When Na₄UO₅ [No. 87] is calculated with DFT-r2SCAN, the hole Fröhlich parameter αh is 6.08 and the averaged LO-phonon energy ELO is 58 meV.
When I4/m Nb5Se4(110) on Fm-3m ZrO2(110) is calculated with r2SCAN+rVV10 with HSE06 band edges (remark: this method failed a lab check: a barrier's change between two metals on one substrate), the Ec − EF at the interface is 1.12 eV and the EF − Ev at the interface is 3.88 eV.
When Ba₂RhGa₃ [No. 194] is calculated with DFT-r2SCAN, the L* is 71, the a* is 5, the b* value is -1 and the CIELAB chroma is 6.
When Cs2TeO3 [P321] is calculated with DFT-PBEsol, the volume per atom is 25.9 A^3/atom.